First-principles data

rhombohedral Li8ZrO6 in R-3, no. 148
functional: DFT (r2SCAN)
calculated minimum direct band gap: 5.78 eV

orthorhombic Ho2PdO4(111) surface in Cmce, no. 64
functional: r2SCAN+rVV10
surface energy σ: 1.7 J/m2

La5Co2Sb in I4/mcm
functional: DFT (r2SCAN)
principal EFG component V_zz at the Co site: 3.66 ×10²¹ V/m²
asymmetry parameter η of the Co EFG tensor: 0.50
magnitude of the Co quadrupole coupling constant: 37.2 MHz
highest nuclear quadrupole resonance frequency of cobalt: 7.76 MHz
principal EFG component V_zz at the Sb site: -0.99 ×10²¹ V/m²
asymmetry parameter η of the Sb EFG tensor: 0.93

orthorhombic Nb2Au2Al in Cmmm, no. 65
functional: DFT (r2SCAN)
magnitude of the Al quadrupole coupling constant: 7.34 MHz
highest nuclear quadrupole resonance frequency of aluminum: 2.20 MHz

orthorhombic Y7CuS5 in Cmcm, no. 63
functional: DFT (r2SCAN)
DOS(E_F): 0.52 per eV per atom

Cu(111)/TaTe4(100) junction
functional: r2SCAN+rVV10
interfacial work of separation: 1.21 J/m2
shortest interatomic distance across the interface: 2.51 Å
ΔΦ (film relative to the substrate): 0.11 eV

monoclinic NaCuCrSe3 in P21/m, no. 11
functional: DFT (r2SCAN)
average QTAIM atomic volume of Na: 10.0 Å^3
average QTAIM atomic volume of Cu: 12.6 Å^3
average QTAIM atomic volume of Cr: 10.6 Å^3
average QTAIM atomic volume of Se: 30.6 Å^3

monoclinic SrInF5 in C2/c, no. 15
functional: DFT (r2SCAN)
phonon free energy at 50 K: 42 meV per atom
phonon free energy at 100 K: 39 meV per atom
phonon free energy at 200 K: 22 meV per atom
phonon free energy at 298 K: -5 meV per atom
phonon free energy at 600 K: -126 meV per atom
phonon free energy at 1000 K: -346 meV per atom

orthorhombic Y3Mg2Pd2CuAl in Amm2, no. 38
functional: DFT (r2SCAN)
Y-4d N(E_F) per eV per Y atom: 1.01
Pd-4d N(E_F) per eV per Pd atom: 0.14
Cu-3d N(E_F) per eV per Cu atom: 0.10
Al-3p N(E_F) per eV per Al atom: 0.76

monoclinic ScInBr4 in C2/m, no. 12
functional: r2SCAN+rVV10
mean net atomic charge of Sc from Bader analysis: 1.91 e
mean net atomic charge of In from Bader analysis: 0.75 e
mean net atomic charge of Br from Bader analysis: -0.67 e

Y3PdAg2 in P4/mmm, on the lattice of Y3PdZn2
functional: DFT (r2SCAN)
power reflection coefficient at 589 nm: 50.14 %
refractive index n (λ = 589 nm): 1.405
imaginary part of the refractive index at 589 nm: 2.343
refractive index n (λ = 193 nm): 1.619
imaginary part of the refractive index at 193 nm: 2.149

monoclinic K2Tl2OsO6 in C2/m, no. 12, recoil-free γ-ray resonance absorption by osmium-189
functional: DFT (r2SCAN)
Os isomer shift relative to a ¹⁸⁹Ir source: -2.41 mm/s

Ge3Si3C2 in Pmm2, neutral Si vacancy (site 1 of 3), 32-atom cell, from the pure elements
functional: MACE-MPA-0 (machine-learned potential)
remark: doubtful: it relaxed to a cell whose proportions differ from the given one's by over 8%
formation energy: 0.1 eV

monoclinic ZnFeSnF6 in C2, no. 5
functional: r2SCAN+U
remark: without LO-TO splitting
highest optical phonon frequency at Γ: 432 cm^-1

RbFeCr2O8 in Pnma
functional: hybrid DFT (HSE06)
maximum absolute local magnetic moment on Fe (atomic-sphere integration): 4.03 μB

cubic Tl2HfCl6 in Fm-3m, no. 225
functional: r2SCAN+rVV10 shifted to the HSE06 gap
n(0): 1.98
high-frequency dielectric constant: 3.93
refractive index n (λ = 589 nm): 2.03
V_d: 28
photon energy at which the direct absorption coefficient reaches 1 μm⁻¹: 5.38 eV
calculated absorption edge offset above E_g: 0.36 eV